Computed values

Calculations on the SrHfO3/CaHfO3 heterojunction, strained to SrHfO3 (001) with a dielectric-dependent hybrid + SOC yield a VBO (SrHfO3 − CaHfO3) of -0.111 eV, a calculated energy gap of SrHfO3 of 6.437 eV and a calculated energy gap of CaHfO3 of 6.539 eV. Calculations on the Al0.1875Ga0.8125N/GaN heterojunction, strained to GaN (10−10) with HSE06 + SOC (remark: this method failed a lab check: barrier for holes) yield a VBO (Al0.1875Ga0.8125N − GaN) of -0.096 eV. Calculations on the In0.1875Al0.8125As0.5P0.5/GaAs heterojunction, strained to GaAs (001) with HSE06 + SOC yield a VBO (In0.1875Al0.8125As0.5P0.5 − GaAs) of -0.682 eV, a calculated energy gap of In0.1875Al0.8125As0.5P0.5 of 2.020 eV and a calculated energy gap of GaAs of 1.304 eV. With HSE06 + SOC, we obtain for the Al0.875Ga0.125N/In0.0625Al0.9375N heterojunction, strained to AlN (0001) (remark: this method failed a lab check: barrier for holes) a VBO (Al0.875Ga0.125N − In0.0625Al0.9375N) of -0.134 eV. With a dielectric-dependent hybrid + SOC, we obtain for the β-In0.25Ga1.75O3/β-Al0.75Ga1.25O3 heterojunction, strained to β-Ga2O3 (010) (remark: this method failed a lab check: barrier for holes) a VBO (β-In0.25Ga1.75O3 − β-Al0.75Ga1.25O3) of -0.0742 eV. With a dielectric-dependent hybrid + SOC, we obtain for the PbSnO3/KNbO3 heterojunction, strained to KNbO3 (001) a VBO (PbSnO3 − KNbO3) of 0.380 eV, a calculated energy gap of PbSnO3 of 3.180 eV and a calculated energy gap of KNbO3 of 2.889 eV. With a dielectric-dependent hybrid + SOC, we obtain for the Sr0.5Pb0.5TiO3/LaAl0.75Lu0.25O3 heterojunction, strained to SrTiO3 (001) a VBO (Sr0.5Pb0.5TiO3 − LaAl0.75Lu0.25O3) of 0.803 eV, a calculated energy gap of Sr0.5Pb0.5TiO3 of 2.535 eV and a calculated energy gap of LaAl0.75Lu0.25O3 of 6.045 eV. Calculations on the CdS/GaAs0.5Sb0.5 heterojunction, strained to InP (110) with HSE06 + SOC yield a VBO (CdS − GaAs0.5Sb0.5) of -1.796 eV, a calculated energy gap of CdS of 2.087 eV and a calculated energy gap of GaAs0.5Sb0.5 of 0.726 eV.